* amorphous Hf–La–Mg–O–N (21.1 at.% Hf, 15.9 at.% La, 3.7 at.% Mg, 38.6 at.% O and 20.8 at.% N): DFT (r2SCAN) (remark: a learned potential made the glass) static dielectric constant 22.157
* cubic InP(100) on cubic ZnSe(100), fit 2: hybrid DFT (HSE06) valence offset (film less substrate) 0.11 eV
* FeMnNi in I4mm, cell parameters taken from FePdNi: DFT (LDA) density of states within about 0.2 eV of the Fermi level 1.616 states/eV per atom, mean Fermi velocity 1.881 10⁵ m/s, spin polarisation near the Fermi level 2.73 %, largest spin moment on one atom 2.660 μB
* ScHfIrAg in F4̄3m: DFT (LDA) density of states within about 0.2 eV of the Fermi level 0.751 states/eV per atom, mean Fermi velocity 3.970 10⁵ m/s
* Ti₄AlC₃(0001) surface in P6₃/mmc: DFT (r2SCAN) surface energy 2.13 J/m2
* Hf3N in P6322: SevenNet-l3i5 (machine-learned potential) formation energy -1.01 eV/atom
* Ag2F5 in C2/m: DFT (r2SCAN) calculated least direct gap slope with log volume -1.89 eV, log moment slope with log volume -1.06, hydrostatic bulk modulus 28.0 GPa
* Ni₄GeP in Pnma: DFT (r2SCAN) interband ε2 (0.5 eV) 31, interband ε2 (0.75 eV) 21, interband ε2 (1 eV) 26, interband ε2 (1.25 eV) 36, interband ε2 (1.5 eV) 35, interband ε2 (2 eV) 21
* LaRhP(110) surface in I4₁md, slab thickness = 4.3 Å: optB88-vdW (remark: doubtful: it includes the strain energy of another functional's geometry) surface energy 1.29 J/m2
* HfSnF₆ in P2/c: r2SCAN+rVV10 shifted to the HSE06 gap refractive index at long wavelengths 1.74, electronic permittivity 3.01, refractive index at 589 nm 1.76, birefringence at long wavelengths 0.057, birefringence at 589 nm 0.068, Abbe number 37
* LaMg₄Rh₂ in P4₂/mnm: DFT (r2SCAN) interband ε2 (3 eV) 11, interband ε2 (5 eV) 4.8
* Fe₂CoGe in F4̄3m, calculated at 600 K: DFT (r2SCAN) frequency below which heat is carried (50%) 139 cm-1, frequency below which heat is carried (90%) 231 cm-1